DFT results

formula; case; theory; remark; lattice thermal conductivity in its best direction at 300 K by the Boltzmann equation in PBEsol [W/(m K)]; mean lattice thermal conductivity with one isotope of each element at 300 K by the Boltzmann equation in PBEsol [W/(m K)]; lattice thermal conductivity along a at 300 K by the Boltzmann equation in PBEsol [W/(m K)]; lattice thermal conductivity along b at 300 K by the Boltzmann equation in PBEsol [W/(m K)]; lattice thermal conductivity along c at 300 K by the Boltzmann equation in PBEsol [W/(m K)]
double perovskite Ba₂MnO₆W; temperature: 300; PBEsol; without scattering by spins; 2.56; 2.56; 2.56; 2.56; 2.56